Computed values

| Compound | Space group | System | Method | Result |
|---|---|---|---|---|
| MoIr3 on an InGaAs2(001) substrate | - | - | r2SCAN | interface energy per unit area 1.42 J m-2 |
| monoclinic InAuAs2 | C2/m | +1.6% equibiaxial strain in (001) | PET-OMat-S (machine-learned potential) | volume per atom 24 Å³/atom |